Computed values

| crystal | space group | functional | result |
|---|---|---|---|
| Sr2Sc2Sb2S | I4/mmm | r²SCAN+rVV10 | Sc 3d electron count per atom (filled states) 2.0; Sc 3d-band center vs. EF (occupied states) -2.71 eV; Sb 5s electron count per atom (filled states) 1.7; Sb 5s-band center vs. EF (occupied states) -9.83 eV; Sb 5p electron count per atom (filled states) 4.5; Sb 5p-band center vs. EF (occupied states) -2.95 eV |
| MgNiZn3 | P1 | DFT-r2SCAN | Ni 3d electron count per atom (filled states) 9.1; Ni 3d-band center vs. EF (occupied states) -1.64 eV; Zn 3d electron count per atom (filled states) 10; Zn 3d-band center vs. EF (occupied states) -7.71 eV |
| TiRh4Zn3 | I4/mmm | DFT-r2SCAN | Ti 3d electron count per atom (filled states) 2.7; Ti 3d-band center vs. EF (occupied states) -2.67 eV; Rh 4d electron count per atom (filled states) 8.6; Rh 4d-band center vs. EF (occupied states) -2.42 eV; Zn 3d electron count per atom (filled states) 10; Zn 3d-band center vs. EF (occupied states) -6.92 eV |
| Mn3O2F4 | P-1 | r²SCAN+U | Mn 3d electron count per atom (filled states) 4.9; normalized first moment of the occupied Mn 3d projected density of states about the VBM -3.52 eV; O 2p electron count per atom (filled states) 5.1; normalized first moment of the occupied O 2p projected density of states about the VBM -3.33 eV; F 2p electron count per atom (filled states) 5.7; normalized first moment of the occupied F 2p projected density of states about the VBM -5.41 eV |
| YMg2CuAu4 | R-3m | DFT-r2SCAN | Y 4d electron count per atom (filled states) 2.2; Y 4d-band center vs. EF (occupied states) -2.61 eV; Cu 3d electron count per atom (filled states) 9.8; Cu 3d-band center vs. EF (occupied states) -2.54 eV; Au 5d electron count per atom (filled states) 9.7; Au 5d-band center vs. EF (occupied states) -5.03 eV |
| Ca5SiO4(PO4)2 | P2_12_12_1 | DFT-r2SCAN | Si 3p electron count per atom (filled states) 0.9; normalized first moment of the occupied Si 3p projected density of states about the VBM -3.14 eV; P 3p electron count per atom (filled states) 1.0; normalized first moment of the occupied P 3p projected density of states about the VBM -5.05 eV; O 2p electron count per atom (filled states) 5.2; normalized first moment of the occupied O 2p projected density of states about the VBM -2.32 eV |
| TaNb6Sn | Pm-3 | DFT-r2SCAN | Ta 5d electron count per atom (filled states) 3.8; Ta 5d-band center vs. EF (occupied states) -1.86 eV; Nb 4d electron count per atom (filled states) 4.3; Nb 4d-band center vs. EF (occupied states) -1.83 eV; Sn 5s electron count per atom (filled states) 1.2; Sn 5s-band center vs. EF (occupied states) -8.45 eV |
| Hf4InC2Se | P-6m2 | DFT-r2SCAN | Hf 5d electron count per atom (filled states) 2.9; Hf 5d-band center vs. EF (occupied states) -3.37 eV; In 5s electron count per atom (filled states) 1.2; In 5s-band center vs. EF (occupied states) -5.47 eV; In 5p electron count per atom (filled states) 2.2; In 5p-band center vs. EF (occupied states) -2.54 eV |
| Ba4AgBi3O12 | Im-3m | DFT-r2SCAN | Ag 4d electron count per atom (filled states) 9.5; Ag 4d-band center vs. EF (occupied states) -2.76 eV; Ba 5p electron count per atom (filled states) 5.9; Ba 5p-band center vs. EF (occupied states) -11.70 eV; Bi 6s electron count per atom (filled states) 1.0; Bi 6s-band center vs. EF (occupied states) -9.13 eV |
| Ti4MnFe | P4/mmm | DFT-r2SCAN | Ti 3d electron count per atom (filled states) 2.9; Ti 3d-band center vs. EF (occupied states) -1.73 eV; Mn 3d electron count per atom (filled states) 6.0; Mn 3d-band center vs. EF (occupied states) -1.53 eV; Fe 3d electron count per atom (filled states) 6.9; Fe 3d-band center vs. EF (occupied states) -2.10 eV |
| Rb4OTe | Cmcm | r²SCAN+rVV10 | Rb 4p electron count per atom (filled states) 6.0; normalized first moment of the occupied Rb 4p projected density of states about the VBM -11.42 eV; O 2p electron count per atom (filled states) 5.4; normalized first moment of the occupied O 2p projected density of states about the VBM -0.34 eV; Te 5s electron count per atom (filled states) 1.8; normalized first moment of the occupied Te 5s projected density of states about the VBM -9.61 eV |
| Fr2SbI5 | I4mm | r²SCAN+rVV10 | Sb 5s electron count per atom (filled states) 1.9; normalized first moment of the occupied Sb 5s projected density of states about the VBM -8.25 eV; Sb 5p electron count per atom (filled states) 2.5; I 5p electron count per atom (filled states) 5.4; normalized first moment of the occupied I 5p projected density of states about the VBM -1.38 eV |
| BeCdGe2P4 | I-4 | DFT-r2SCAN | Cd 4d electron count per atom (filled states) 9.9; normalized first moment of the occupied Cd 4d projected density of states about the VBM -8.40 eV; Ge 4s electron count per atom (filled states) 1.3; normalized first moment of the occupied Ge 4s projected density of states about the VBM -9.77 eV; Ge 4p electron count per atom (filled states) 2.4; P 3p electron count per atom (filled states) 3.8 |
| Li5S2Cl | P2_1/c | DFT-r2SCAN | S 3p electron count per atom (filled states) 5.4; normalized first moment of the occupied S 3p projected density of states about the VBM -1.14 eV; Cl 3p electron count per atom (filled states) 5.7; normalized first moment of the occupied Cl 3p projected density of states about the VBM -3.49 eV |
| Sr5Sb4 | Cmce | r²SCAN+rVV10 | Sb 5s electron count per atom (filled states) 1.8; normalized first moment of the occupied Sb 5s projected density of states about the VBM -8.57 eV; Sb 5p electron count per atom (filled states) 4.7; normalized first moment of the occupied Sb 5p projected density of states about the VBM -1.71 eV |
| La4PS3 | Pm-3m | r²SCAN+rVV10 | La 5d electron count per atom (filled states) 2.0; La 4f electron count per atom (filled states) 0.2; La 4f-band center vs. EF (occupied states) -2.46 eV; P 3p electron count per atom (filled states) 3.7; P 3p-band center vs. EF (occupied states) -2.78 eV; S 3p electron count per atom (filled states) 4.5 |